Calculated properties

crystal; symmetry; case; method; remark; result; experimental value
ScIrZn4; F-43m; -; r²SCAN+SOC; -; "spin-orbit-induced spin splitting in the valence band 33 meV; conduction-band spin splitting Δc 24 meV"; -
MnPt4Li3; Pmmm; -; PBEsol; -; heat of formation -0.43 eV per atom; -
NiPt; Amm2; -; optPBE-vdW; -; net spin moment 0.54 Bohr magnetons per atom; NiPt (disordered, Fm-3m): saturation moment per atom 0.25 μB (disordered, vibrating sample magnetometer)
Gd2Ru3Al; P63/mmc; (10-10) surface plane; r²SCAN; -; surface energy γ 1.75 J/m^2; -
Hg2GeSiAs4; I-4; -; r²SCAN+rVV10; -; "elastic modulus c11 98.9 GPa; elastic modulus c12 51.0 GPa; elastic modulus c13 54.1 GPa; elastic modulus c33 88.5 GPa; elastic modulus c44 44.2 GPa; elastic modulus c66 43.1 GPa"; -
C4H6F4Li2N2O11S4; P-1; Li 1s core level, reference: lithium, in space group 229; r²SCAN; -; "electron binding energy with the valence band edge Ev taken as zero 53.23 eV; shift in binding energy -1.47 eV; initial-state contribution to the binding energy shift -4.76 eV; final-state contribution to the core-level shift 3.28 eV"; -
Sr2MgPd4Bi3; P-4m2; -; r²SCAN+rVV10; -; "Pd 4d electron count per atom (filled states) 9.5; centroid of the occupied Pd 4d PDOS (EF = 0) -3.08 eV; Bi 6s electron count per atom (filled states) 1.7; centroid of the occupied Bi 6s PDOS (EF = 0) -11.44 eV; Bi 6p electron count per atom (filled states) 3.9; centroid of the occupied Bi 6p PDOS (EF = 0) -3.08 eV"; -
YB12(111) (Fm-3m) on Cu(111) (Fm-3m), fit 2; -; -; r²SCAN+rVV10; -; shortest distance across the interface 2.07 Å; -
ordered BeGe0.5Si0.5As2; I-4; oxygen substitutional on arsenic (O_As); r²SCAN with HSE06 band edges; -; 300 K emission peak width (FWHM) for capture of a VBM hole by the -1 charge state 0.33 eV; -
Tl3TaSeS3; R3m; -; r²SCAN+rVV10; -; "principal component of the electric field gradient at the thallium site -12.2 ×10²¹ V/m²; Tl quadrupolar asymmetry parameter ηQ 0.08; principal component of the electric field gradient at the tantalum site 1.14 ×10²¹ V/m²; Ta quadrupolar asymmetry parameter ηQ 0.00; magnitude of CQ(Ta) 87.7 MHz; highest nuclear quadrupole resonance frequency of tantalum 18.8 MHz"; -
Bi2MnScO6; P21/c; (100) surface plane; r²SCAN; -; surface energy γ 0.85 J/m^2; -
Sc2Si4O11; P-1; -; rVV10; doubtful; hole eff. mass (directional harmonic avg.) 5.941 m0; -